First-principles data

1. Cd₂SiTe₂Se₂ in No. 5: r2SCAN, static, by perturbation theory powder average of the second-order non-linear coefficient d at zero frequency 45.27 pm/V, largest static nonlinear optical coefficient d for parallel polarisations 64.95 pm/V